DFT results

* monoclinic HfMnAu6 in C2/m: r²SCAN plasma frequency ωp 4.58 eV, rms Fermi velocity ⟨v_F²⟩^(1/2) 6.54 ×10⁵ m/s, electrical resistivity times electron MFP 16.3 ×10⁻¹⁶ Ω m², lowest free-carrier plasma energy 3.97 eV, maximum plasma energy ħω_p 5.07 eV, best-axis ρλ 13.3 ×10⁻¹⁶ Ω m²
* trigonal Pd3Cu2Zn in P-3m1: r²SCAN colour parameter L* 83, a* -1, CIE 1976 b* coordinate 7, C* value in CIELAB color space 7
* a-Hf27.1Ba7.6Al5.2O41.5N18.7: r2SCAN+rVV10 (remark: a learned potential made the glass; this method failed its lab check; its conductivities tend to be low) AF thermal conductivity at 100 K 0.334 W m-1 K-1, AF thermal conductivity at 150 K 0.438 W m-1 K-1, AF thermal conductivity at 200 K 0.519 W m-1 K-1, AF thermal conductivity at 250 K 0.578 W m-1 K-1, AF thermal conductivity at 400 K 0.677 W m-1 K-1, AF thermal conductivity at 500 K 0.709 W m-1 K-1
* monoclinic NaSr2OsO6 in P2_1/c: r²SCAN cell volume per atom 13.4 A^3/atom
* tetragonal Sr4IrAu in P4/mmm: r²SCAN plasma frequency ωp 1.54 eV, rms Fermi velocity ⟨v_F²⟩^(1/2) 4.70 ×10⁵ m/s, electrical resistivity times electron MFP 99.7 ×10⁻¹⁶ Ω m², lowest free-carrier plasma energy 1.47 eV, maximum plasma energy ħω_p 1.57 eV, best-axis ρλ 96.4 ×10⁻¹⁶ Ω m²
* rhombohedral RbNaNi2Cl8 in R-3: r2SCAN+U+rVV10 magnitude of the Na quadrupole coupling constant 0.211 MHz, highest pure quadrupole resonance frequency of sodium 0.105 MHz, Ni-site Vzz 0.133 ×10²¹ V/m², (Vxx − Vyy)/Vzz at the Ni site 0.61, magnitude of the Ni quadrupole coupling constant 0.521 MHz, highest pure quadrupole resonance frequency of nickel 0.276 MHz
* tetragonal CsCa4P2As in P4/mmm: PET-MAD-S 1.6 (machine-learned potential) lowest optical-branch frequency at the BZ center (negative for an imaginary mode) 14.84 1/cm
* rhombohedral Sc3TiRu4 in R-3m: r²SCAN ρ × λ (worst axis) 8.31 ×10⁻¹⁶ Ω m²
* stannite CZGeS, [001] axis strained uniaxially by +1%: GGA-PBEsol directional harmonic mean hole mass ⟨1/mh*⟩⁻¹ 0.245 m_0, median of the optical transition energies 4.031 eV, E(ε) − E(0) 0.323 meV atom⁻¹, uniaxial tensile stress (negative in compression) 0.610 GPa
* tetragonal Sc3Co2Pd4Sn3 in I4/mmm, double counting: fixed, bands: r2scan, kelvin: 600: r2SCAN+DMFT at 600 K with a fixed double counting, paramagnetic DMFT bandgap Eg in the PM phase 0.0 eV, largest long-lived local moment along one axis in paramagnetic DMFT 0.68 μB, largest DMFT instantaneous local moment m_inst along the spin quantisation axis 1.47 μB
* sphalerite zinc monoselenide, free holes: r2SCAN with spin–orbit coupling maximum power factor divided by relaxation time at 300 K 6.9 ×10¹⁰ W/(m K² s), maximum power factor divided by relaxation time at 600 K 27 ×10¹⁰ W/(m K² s), maximum power factor divided by relaxation time at 900 K 56 ×10¹⁰ W/(m K² s)
* monoclinic Sr4Pt2Ga3 in C2/m: r²SCAN colour parameter L* 80, a* 1, CIE 1976 b* coordinate 10, C* value in CIELAB color space 10
* tetragonal AgIn3P2Se2 in P-4m2, conduction-band electrons: r2SCAN with spin–orbit coupling (remark: The undoped crystal's own electrons and holes change the coefficient by 10 μV/K or more up to 10¹⁸ per cm³ at 900 K, and the second set's often at heavier doping and lower temperature too. Those values hang on the gap, and on giving electrons and holes the same relaxation time. r2SCAN usually makes a gap too narrow. HSE06 gives these bands a gap of 0.92 eV) thermoelectric power at 300 K and a carrier density of 1e+18 cm⁻³ -168 μV K⁻¹, thermoelectric power at 300 K and a carrier density of 1e+19 cm⁻³ -55 μV K⁻¹
* tetragonal CoTiNi2N in P4/mmm: r²SCAN (remark: doubtful) cell volume per atom 10.8 A^3/atom
* Sr2PtO4 in Pbam: r²SCAN average QTAIM charge of Sr 1.57 e, average QTAIM charge of Pt 1.48 e, average QTAIM charge of O -1.16 e
* tetragonal Tl2BrCl in P4/mmm: r2SCAN+rVV10 energy offset between the first and second valence bands 0.13 eV